Calculations on antimony substituting for tellurium (site 2 of 3) in Cd$_{3}$SeTe$_{2}$ (space group P-4m2) (substitution level 1/8) with DFT-HSE06 yield a substitution energy E$_{sub}$ of 1.96 eV.